When the N_O defect in amorphous titanium-oxygen (33.3 at.% Ti and 66.7 at.% O) (mean value for the sites sampled) is calculated with HSE06 (remark: this method missed its lab check; a learned potential made the glass), the vertical charge transition level above the VBM, charge 0 to +1 is 0.35 eV, the Ec − E_vert(0→+1) is 3.89 eV, the vertical charge transition level above the VBM, charge 0 to -1 is 3.17 eV, the Ec − E_vert(0→-1) is 1.07 eV, the vertical charge transition level above the VBM, charge -1 to 0 is 0.74 eV and the Ec − E_vert(-1→0) is 3.50 eV.
When F2O2Te (P4/mmm) is calculated with r2SCAN+rVV10, the valence-band hole effective mass within the ab plane is 0.78 m0.
We ran r2SCAN on Cu8Mg3Sc (R3m) and found that its bulk modulus B is 108 GPa.
We ran HSE06 on La2MnO6Zn (R-3) and found that its mean atomic volume is 11.8 Å3/atom.
When CuHfS4Ti (Imma) is calculated with r2SCAN, the bulk modulus B is 90 GPa.
When La2MgSn8 (P4/mmm) is calculated with r2SCAN, the La 5d partial density of states at the Fermi level per eV per La atom is 0.42, the La 4f partial density of states at the Fermi level per eV per La atom is 0.18, the Sn 5s partial density of states at the Fermi level per eV per Sn atom is 0.071 and the Sn 5p partial density of states at the Fermi level per eV per Sn atom is 0.43.
When 1T-niobium diselenide (P-3m1) is calculated with rVV10, the electronic DOS in a window of about ±0.2 eV centered on the Fermi energy is 0.643 states/eV per atom and the average vF is 4.314 10⁵ m/s.
When Ir3Y2Zr (P-3m1) is calculated with PBEsol, the electronic DOS in a window of about ±0.2 eV centered on the Fermi energy is 0.644 states/eV per atom, the C11 is 225.1 GPa, the C12 is 143.1 GPa, the C13 is 117.3 GPa, the C33 is 211.7 GPa and the C44 is 19.82 GPa.
When ordered Mg0.5Cd0.5Se (P21/m) is calculated with HLE17, the calculated smallest valence-to-conduction band gap at the same k-point is 1.537 eV.
We ran r2SCAN on Al3Re5 (P4/mmm) and found that its calculated band gap Eg is 0.00 eV.
We ran HSE06 on the As_i defect in As3SbSe6 (P21/m) (remark: further charges may be stable) and found that its triple donor level (2+/3+) above Ev is 0.79 eV, its triple donor level (2+/3+) below Ec is 0.15 eV, its double donor level (1+/2+) above Ev is 0.85 eV, its double donor level (1+/2+) below Ec is 0.09 eV, its donor level (0/1+) above Ev is 0.94 eV and its donor level (0/1+) below Ec is 0.00 eV.
We ran SevenNet-0 (machine-learned potential) on Ba2H2S (P-3m1) (under 3 GPa pressure) and found that its mean atomic volume is 24.2 Å3/atom.
We ran r2SCAN on AgAu5Sr6 (Cmmm) and found that its unscreened Drude plasma energy is 5.46 eV, its lowest of the three principal unscreened plasma energies is 5.39 eV, its lowest-energy plasmon is 9.86 eV, its −Re(ε)/Im(ε) at a wavelength of 633 nm is 0.46, its solar absorptivity of the opaque material is 38 % and its visible light transmittance of a 10 nm film is 55 %.
We ran r2SCAN with HSE06 band edges on S on Cl's site in UO2Cl2 (Pnma) and found that its transition level (1+/3+) above Ev is 0.76 eV, its transition level (1+/3+) below Ec is 2.67 eV, its donor level (0/1+) above Ev is 1.98 eV, its donor level (0/1+) below Ec is 1.45 eV, its acceptor level (1-/0) above Ev is 2.11 eV and its acceptor level (1-/0) below Ec is 1.32 eV.
When Ag4CuS2 (R-3m) is calculated with r2SCAN, the ΔHf is -0.04 eV per atom.
When CoHg3Ti4 (P4/mmm) is calculated with r2SCAN (remark: doubtful: the cell is unstable against strain in DFT), the bulk modulus B is 121 GPa.